Calculated properties

monoclinic MnMoO(PO₄) [C2/c] | r2SCAN+U | crystal density 4.43 g/cm³
AgCuSn2 [P-3m1] | PBE | atomic volume 21.6 Å^3/atom
LiAgBr2 [P-4m2] | r²SCAN | calculated bandgap energy 2.83 eV
tetragonal Ba₄CrSe₅ [P4/nmm] | r2SCAN+rVV10 | enthalpy of formation -2.04 eV per atom
tetragonal Ta₃HfC₄ [I4/mmm] | r²SCAN | C33 692.4 GPa | C44 194.7 GPa | Poisson's ratio (Voigt–Reuss–Hill average) 0.212 | longitudinal wave velocity of the polycrystalline aggregate 6.637 km/s | S-wave velocity of the polycrystalline material 4.012 km/s | Debye temperature from elastic wave velocities 586.8 K
hexagonal YRh₃B₂ [P6/mmm] | linear response in r2SCAN | electron-phonon coupling constant λ (r2SCAN) 0.75
VRuAs [F-43m] | r²SCAN | optical dielectric constant 25.45 | lowest optical phonon frequency 217 cm-1 | maximum phonon frequency ω_max at Γ (with NAC) 337 cm-1 | highest principal index of refraction 5.04 | ⟨Z*⟩(Ru) -7.61 e
monoclinic Ba₂(O₂)F₂ [C2/m] | BEEF-vdW | atomic volume 19.0 Å^3/atom